Simulation summary

formula, symmetry, functional, result
orthorhombic Sr2Si, -, r2SCAN, mean Bader charge (Sr) 1.26 e; mean Bader charge (Si) -2.53 e
Sr2YIn3, Cmmm, r2SCAN, mean Bader charge (Sr) 1.27 e; mean Bader charge (Y) 1.47 e; mean Bader charge (In) -1.34 e
Tl2SeBr2Cl4, I4/m, r2SCAN+rVV10, mean Bader charge (Tl) 0.78 e; mean Bader charge (Se) 1.14 e; mean Bader charge (Br) -0.37 e; mean Bader charge (Cl) -0.49 e
Sc3NiIr2, Cmmm, r2SCAN, mean Bader charge (Sc) 1.59 e; mean Bader charge (Ni) -1.11 e; mean Bader charge (Ir) -1.83 e
Sr3P2, I-42d, r2SCAN+rVV10, mean Bader charge (Sr) 1.37 e; mean Bader charge (P) -2.06 e
Hf3ZrO8, P-1, r2SCAN, mean Bader charge (Hf) 2.73 e; mean Bader charge (Zr) 2.69 e; mean Bader charge (O) -1.36 e
Fe4Ru8GaSi3, R-3m, r2SCAN, mean Bader charge (Fe) 0.67 e; mean Bader charge (Ru) -0.59 e; mean Bader charge (Ga) 0.44 e; mean Bader charge (Si) 0.53 e
Yb2Te4SO14, P-1, r2SCAN, mean Bader charge (Yb) 2.27 e; mean Bader charge (Te) 2.43 e; mean Bader charge (S) 4.08 e; mean Bader charge (O) -1.31 e
Y3Sb5O12, I-43m, r2SCAN, mean Bader charge (Y) 2.29 e; mean Bader charge (Sb) 1.90 e; mean Bader charge (O) -1.36 e
CaCu5-type ThFe5, -, r2SCAN, mean Bader charge (Th) 1.51 e; mean Bader charge (Fe) -0.30 e
Ag5Br4F, R3m, r2SCAN+rVV10, mean Bader charge (Ag) 0.52 e; mean Bader charge (Br) -0.47 e; mean Bader charge (F) -0.73 e
YAgSe2, P212121, r2SCAN, mean Bader charge (Ag) 0.33 e; mean Bader charge (Y) 1.97 e; mean Bader charge (Se) -1.15 e
Sc2Ru5Si3, Cmc21, r2SCAN, mean Bader charge (Sc) 1.59 e; mean Bader charge (Ru) -0.87 e; mean Bader charge (Si) 0.39 e
Sc5Ga2Ge, I4/mcm, r2SCAN, mean Bader charge (Sc) 1.34 e; mean Bader charge (Ga) -2.03 e; mean Bader charge (Ge) -2.41 e
C6H2ClLi2N9, P1, r2SCAN+rVV10, mean Bader charge (Li) 0.90 e; mean Bader charge (C) 1.66 e; mean Bader charge (N) -1.31 e; mean Bader charge (H) 0.45 e; mean Bader charge (Cl) -0.87 e
Ru2AlB2, I4/mmm, r2SCAN, mean Bader charge (Ru) -1.06 e; mean Bader charge (Al) 1.91 e; mean Bader charge (B) 0.10 e